- clinoenstatite-type MgGeO3: DFT-r2SCAN shear modulus 74.1 GPa, Young's modulus 186 GPa, Poisson ratio 0.26, density 4.43 g/cm³, hydrostatic bulk modulus 124 GPa, universal anisotropy index 0.46 [experimental value: bulk modulus 131 GPa (high-clinoenstatite, elastic wave velocity); MgGeO3 (ilmenite, R-3): density 4.97 g/cm³]
- Ti3NP (I4/mcm, no. 140): DFT-PBEsol energy of formation -1.3 eV per atom